Compound; Symmetry; Method; Result
silver copper selenide AgCuSe₂; C2/m; r²SCAN; "opaque-surface solar absorptance α_sol 49 %; VLT (10 nm film) 44 %; width of the energy range where the principal components of Re ε differ in sign 0.50 eV; average interband ε₂ between 800 and 2500 nm 24"
barium strontium copper antimonide BaSrCu₂Sb₂; P3̄m1; r2SCAN+rVV10; "opaque-surface solar absorptance α_sol 58 %; VLT (10 nm film) 22 %; width of the energy range where the principal components of Re ε differ in sign 0.00 eV; average interband ε₂ between 800 and 2500 nm 1.0"
lonsdaleite-type Sn; -; r²SCAN; "opaque-surface solar absorptance α_sol 53 %; VLT (10 nm film) 19 %; width of the energy range where the principal components of Re ε differ in sign 0.00 eV; average interband ε₂ between 800 and 2500 nm 5.7"
Y4GaGeN; Cmcm; r²SCAN; "opaque-surface solar absorptance α_sol 53 %; VLT (10 nm film) 37 %; width of the energy range where the principal components of Re ε differ in sign 0.00 eV; average interband ε₂ between 800 and 2500 nm 25"
manganese neptunium nitride MnNp₂N₃; Immm; r²SCAN; "opaque-surface solar absorptance α_sol 59 %; VLT (10 nm film) 43 %; width of the energy range where the principal components of Re ε differ in sign 0.00 eV; average interband ε₂ between 800 and 2500 nm 17"
potassium gold telluride KAuTe; P6₃/mmc; r2SCAN+rVV10; "opaque-surface solar absorptance α_sol 74 %; VLT (10 nm film) 65 %; width of the energy range where the principal components of Re ε differ in sign 0.00 eV; average interband ε₂ between 800 and 2500 nm 7.0"
aluminum boride AlB₂; P6/mmm; r²SCAN; "opaque-surface solar absorptance α_sol 23 %; width of the energy range where the principal components of Re ε differ in sign 0.17 eV; average interband ε₂ between 800 and 2500 nm 1.9"
AgCuIn2Se4; I-42m; r2SCAN+rVV10; "opaque-surface solar absorptance α_sol 73 %; VLT (10 nm film) 62 %; width of the energy range where the principal components of Re ε differ in sign 0.00 eV; average interband ε₂ between 800 and 2500 nm 2.9"